{"compound": "orthorhombic CaZrO3(100)/bcc Mo(110) interface", "method": "r2SCAN+rVV10", "remark": "this method missed its lab check", "out-of-plane static dielectric constant of the film": 27.9}
{"compound": "triclinic HfZrO4(101)/cubic NiAl(110) interface", "method": "r2SCAN+rVV10", "remark": "this method missed its lab check", "out-of-plane static dielectric constant of the film": 17.3}